Chevrel-phase Mo6S8Sr; r²SCAN; bulk modulus: 59.9 GPa
Sr3MgO (Pm-3m); r2SCAN+rVV10; bulk modulus: 35.0 GPa